Computed values

BEEF-vdW run on ZrNb2WSe8 (Pmm2) finished: unit-cell volume (Z = 1) = 292.9 Å³
r2SCAN run on ZnCoTi₄ (P4/mmm, no. 123) finished: unit-cell volume = 91.44 Å³, number of formula units Z = 1, volume per atom = 15.24 Å³
GFN1-xTB (tight binding) run on B2NAs (P-3m1) finished: cell volume = 40.44 Å³, number of atoms in the cell = 4, volume per atom = 10.11 Å³
r2SCAN run on Ga₂Au₂MgY (P3̄m1, no. 164) finished: volume of the unit cell (Z = 1) = 115.5 Å³
PBEsol run on HgPbS (Pmn21) finished: unit cell volume = 172.1 Å³, number of atoms in the cell = 6, volume per atom = 28.69 Å³
r2SCAN run on Zr₃InN₅ (Cmcm, no. 63) finished: unit cell volume = 456.8 Å³, number of atoms in the cell = 36
HSE06 run on Ga₃Co₂Mn (P4/mmm, no. 123) (remark: doubtful: the cell isn't fully relaxed) finished: volume of the conventional unit cell = 77.38 Å³, number of formula units Z = 1
PBEsol run on MoVNbHfO₈ (Pmmm, no. 47) finished: cell volume = 136.2 Å³, number of formula units Z = 1, volume per atom = 11.35 Å³
MACE-MPA-0 (machine-learned potential) run on TiMo3N4 (P-3m1) finished: unit cell volume = 79.55 Å³, number of atoms in the cell = 8
PET-OMat-S (machine-learned potential) run on IrRu₅Cr₂ (I4/mmm, no. 139) (remark: not the ground state) finished: conventional cell volume = 215.2 Å³, number of atoms in the cell = 16
HSE06+D3(BJ) run on ReWS₃Se (P3m1, no. 156) finished: unit cell volume (6 atoms) = 101.8 Å³, volume per atom = 16.97 Å³
r2SCAN run on Ga₂AlK₃O₆ (C2/m, no. 12) finished: conventional cell volume = 282.2 Å³, number of atoms in the cell = 24, volume per atom = 11.76 Å³